Crystal; Space group; Functional; Isotropic Eliashberg T_c (r2SCAN) [K]
N5 Th1 Y4; I4/m; isotropic Eliashberg theory in r²SCAN; 0.0